Computed values

Crystal; Symmetry; Functional; Result
monoclinic Cu2GeS3; Cc; r2SCAN; "temperature coefficient of the band gap at 300 K -0.22 meV/K; ΔEg(ZPR) -70 meV; band gap renormalization at 300 K -103 meV; change in band gap from 0 to 300 K -33 meV; Tr(ε∞)/3 11.50"
chalcopyrite CuBSe2; I-42d; r2SCAN; "lattice dilation term of the bandgap temperature coefficient at 300 K -0.04 meV/K; implicit (lattice dilation) part of the zero-point bandgap correction 9 meV; band gap shift at 300 K due to zero-point and thermal lattice expansion -5 meV"